We ran PBE+D3 on GaO6TaZr (space group P42nm) and found that its magnetic moment is 0.00 μB/formula unit.
We ran r2SCAN on M'-holmium tantalate (remark: 4f moments left out) and found that its magnetic moment is 0.00 μB/formula unit.